| Compound | Method | Remark | Static dielectric constant κ of the film's parent bulk crystal perpendicular to the interface | Bulk high-frequency dielectric constant of the film material along the film normal |
|---|---|---|---|---|
| Fm-3m MgO (100)/Pm-3m RuAl (100) | r²SCAN+rVV10 | this method missed its lab check | 9.38 | 3.01 |
| P-3m1 La₂O₃ (0001)/P6₃/mmc Ru (0001) | r²SCAN+rVV10 | this method missed its lab check | 24.9 | 4.42 |